rhombohedral Ca2CoSi [R3m, no. 160] by r2SCAN+rVV10 => average volume of calcium atoms by Bader partitioning 25.4 Å³, average volume of cobalt atoms by Bader partitioning 26.7 Å³, average volume of silicon atoms by Bader partitioning 24.9 Å³